First-principles data

compound, space group, theory, result
Y₂GaP, "Cmcm, No. 63", r2SCAN meta-GGA, convex hull distance ΔE_hull 12 meV/atom; cohesive energy per atom 4.92 eV/atom; D(E_F) 0.41 per eV per atom; band value of the electronic specific heat coefficient 3.88 mJ/(mol K²); ρ 4.90 g/cm3
ZnPdScO₄, "C2/c, No. 15", r2SCAN meta-GGA, "constant-volume heat capacity (Cv, 50 K) 17.5 J/(mol K); constant-volume heat capacity (Cv, 100 K) 52.5 J/(mol K); constant-volume heat capacity (Cv, 200 K) 108.5 J/(mol K); constant-volume heat capacity (Cv, 298 K) 136.5 J/(mol K); constant-volume heat capacity (Cv, 600 K) 163.8 J/(mol K); constant-volume heat capacity (Cv, 1000 K) 170.1 J/(mol K)"